## Ba3TiAl2O9 in P-3m1
MACE-MPA-0 (machine-learned potential) results
volume per atom: 12.6 Å³ per atom

## rhombohedral ScAlCO in R3̄m, electron transport
r²SCAN + spin-orbit coupling results
remark: The undoped crystal's own electrons and holes change the coefficient by 10 μV/K or more up to 10¹⁸ per cm³ at 600 K and up to 10¹⁹ at 900 K, and the second set's often at heavier doping and lower temperature too. Those values hang on the gap, and on giving electrons and holes the same relaxation time. r2SCAN usually makes a gap too narrow. HSE06 gives these bands a gap of 1.18 eV
thermoelectric power at room temperature and a carrier density of 1e+18 cm⁻³: -551 μV/K
thermoelectric power at room temperature and a carrier density of 1e+19 cm⁻³: -354 μV/K
thermoelectric power at room temperature and a carrier density of 1e+20 cm⁻³: -170 μV/K
thermoelectric power at room temperature and a carrier density of 1e+21 cm⁻³: -44 μV/K

## rhombohedral Ga₄As₃Sb in R3m
r2SCAN meta-GGA results
formation energy: -0.37 eV/atom

## monoclinic YSc₃O₆ in P2₁/m, at 600 K
r2SCAN meta-GGA results
phonon frequency below which 50% of the heat is carried: 94 cm^-1
phonon frequency below which 90% of the heat is carried: 283 cm^-1